DFT results

We ran r2SCAN+rVV10 on AmIO (#129) and found that its centroid of the phonon DOS is 178 cm^-1, its θD (from mean phonon frequency) is 341 K, its width of the widest forbidden frequency range between phonon bands is 114 cm^-1, its phonon zero-point energy EZP is 33.0 meV/atom and its heat capacity per unit mass at constant volume and 298 K is 0.178 J/(g K).

When As₁₂BaCo₄ (#204) is calculated with DFT-r2SCAN, the formation energy per atom is -0.35 eV per atom.

We ran DFT-r2SCAN on orthorhombic NiSi (#62) and found that its phonon free energy at 50 K is 49 meV/atom, its phonon free energy at 100 K is 48 meV/atom, its phonon free energy at 200 K is 38 meV/atom, its phonon free energy at 298 K is 19 meV/atom, its phonon free energy at 600 K is -79 meV/atom and its phonon free energy at 1000 K is -267 meV/atom.

We ran DFT-r2SCAN on AgMnS₂ (#194) and found that its electric field gradient Vzz at Ag is -19.8 ×10²¹ V/m², its electric field gradient asymmetry η at the silver nucleus is 0.00, its electric field gradient Vzz at Mn is 0.42 ×10²¹ V/m², its electric field gradient asymmetry η at the manganese nucleus is 0.00, its absolute value of eQV_zz/h at the manganese nucleus is 3.34 MHz and its frequency of the uppermost Mn NQR line is 1.00 MHz.

When Ba₂PtSn₃ (#69) is calculated with DFT-r2SCAN, the wavelength of the reflectance dip is 450 nm and the R at the reflectance dip is 37 %.

We ran DFT-PBEsol on Ba₂O₁₁Te₂V₂ (#11) and found that its theoretical minimum direct band gap is 3.21 eV.

We ran PET-MAD-S 1.6 (machine-learned potential) on Mg2Pb2SnS5 (R3m) (at 4 GPa) and found that its lowest ω_opt(Γ) (< 0 if imaginary) is 40.67 cm^-1.

We ran DFT-HSE06 on RuSi₂Zr₂ (#71) (under uniaxial strain of -0.5% in the [001] direction) and found that its lowest ω_opt(Γ) (< 0 if imaginary) is 152.8 cm^-1.

We ran DFT-r2SCAN on In₅Pd₆Zn (#71) and found that its nearest-neighbour Pd–Zn distance is 2.69 Å and its nearest-neighbour Pd–In distance is 2.75 Å.

We ran HSE06 + spin-orbit coupling on conduction-band electrons in BiSr₂ (#139) and found that its thermopower at 300 K for a doping level of 1e+18 cm⁻³ is 4 uV/K, its thermopower at 300 K for a doping level of 1e+19 cm⁻³ is 1 uV/K, its thermopower at 300 K for a doping level of 1e+20 cm⁻³ is -29 uV/K and its thermopower at 300 K for a doping level of 1e+21 cm⁻³ is -25 uV/K.

We ran r2SCAN + spin-orbit coupling on holes in LaGeBO5 (P31) and found that its maximum S²σ/τ at 300 K is 16 ×10¹⁰ W/(m K² s), its maximum S²σ/τ at 600 K is 21 ×10¹⁰ W/(m K² s) and its maximum S²σ/τ at 900 K is 22 ×10¹⁰ W/(m K² s).

We ran DFT-r2SCAN on an Ag₄In₄Sr₃(001) slab (#71) (Ag termination above 2 In) and found that its γ_surf is 0.67 J/m2.

When Nb₃S₆Sc (#182) is calculated with DFT-HSE06, the theoretical minimum direct band gap is 1.18 eV and the theoretical band gap with SOC is 0.72 eV.

When InRhZr (#62) is calculated with DFT-r2SCAN, the volume-normalized absorption cross section of a small nanosphere in water (400–700 nm) is 13 μm²/μm³ and the volume-normalized absorption cross section of a small nanosphere in water (700–1350 nm) is 4.8 μm²/μm³.

We ran DFT-r2SCAN on Nb₃Ta₄Ti₄ (#12) and found that its magnetization M is 0.00 Bohr magnetons per atom.

When wurtzite HgS (#186) is calculated with DFT-PBEsol, the compression modulus is 60 GPa. In experiments on HgS (phase not stated), the bulk modulus is 68.6 GPa.

We ran DFT-r2SCAN on GaO₄Ta (#33) and found that its theoretical lowest direct energy gap with spin–orbit effects is 3.81 eV.

When In₂Se₃ (#167) is calculated with r2SCAN+rVV10, the interband transition threshold is 0.31 eV, the fraction of incident sunlight absorbed by an opaque specimen is 67 %, the VLT (10 nm film) is 48 %, the spectral width of the hyperbolic regime is 0.00 eV and the mean imaginary dielectric constant ε₂ due to interband transitions at wavelengths of 800 to 2500 nm is 1.7.

We ran DFT-r2SCAN on Al₂Au₄InLa (#166) and found that its optical dielectric constant (real part, 633 nm) is 2.7 and its ε2 at 633 nm is 26.

We ran r2SCAN with HSE06 band edges on Al on Si's site in Cu2MgSiSe3S (Cm) (in the growth that favours it most) and found that its ΔHf (EF = E_VBM + Eg/2) is 0.01 eV.

We ran DFT-r2SCAN on AlF₆Rh (#148) (under uniaxial strain of -1.5% in the [11̄00] direction) and found that its elastic strain energy is 0.568 meV/atom and its uniaxial stress (tension positive) is -1.107 GPa.

When P_Si in chalcopyrite As₂MgSi (#122) (defect formation energy minimized over growth conditions) is calculated with r2SCAN with HSE06 band edges (remark: further charges may be stable), the formation energy in the +1 charge state with the Fermi level at the valence band maximum is 0.25 eV, the formation energy in the 0 charge state with the Fermi level at the valence band maximum is 1.70 eV, the formation energy in the -1 charge state with the Fermi level at the valence band maximum is 3.13 eV, the formation energy in the -2 charge state with the Fermi level at the valence band maximum is 5.37 eV and the formation energy in the -3 charge state with the Fermi level at the valence band maximum is 7.49 eV.

When In₂NbRh₄Ta₃ (#38) (biaxially strained by -0.8% in the (010) plane) is calculated with DFT-PBEsol, the lowest ω_opt(Γ) (< 0 if imaginary) is 69.91 cm^-1.

We ran HSE06 + spin-orbit coupling on conduction-band electrons in ClH₂HgN (#51) and found that its thermopower at 300 K for a doping level of 1e+18 cm⁻³ is -425 uV/K, its thermopower at 300 K for a doping level of 1e+19 cm⁻³ is -232 uV/K and its thermopower at 300 K for a doping level of 1e+20 cm⁻³ is -78 uV/K.